First-principles data

According to r2SCAN+rVV10, ordered Hg0.4Zn0.6Te in I-42d has a cell volume V (80 atoms) of 2443 Å³.
According to DFT (LDA), rock-salt InSe in Fm-3m has a unit cell volume (Z = 4) of 190.6 Å³ and a volume per atom of 23.82 Å³.
According to DFT (r2SCAN), SrRh2GeSi in I4mm has a cell volume V of 185.2 Å³ and a number of formula units Z of 2.
According to DFT-PBEsol, CrPd8 in I4/mmm (remark: not the ground state) has a conventional cell volume of 257.8 Å³ and a number of atoms in the cell of 18.
At the r2SCAN+rVV10 level, NiS2 in P-3m1 shows a volume of the conventional unit cell (Z = 1) of 46.89 Å³ and a volume per atom of 15.63 Å³.
At the rVV10 level, WMo2S3Se3 in Cm shows a unit cell volume (18 atoms) of 360.1 Å³ and a volume per atom of 20.01 Å³.
According to DFT-PBEsol, ordered Sc0.5Al0.5N in R-3m has a unit cell volume (hexagonal axes, 24 atoms) of 234.2 Å³ and a volume per atom of 9.758 Å³.
According to PET-OMAD-S (machine-learned potential), Ca2AsP7 in P1 has a volume of the conventional unit cell of 229.2 Å³ and a number of formula units Z of 1.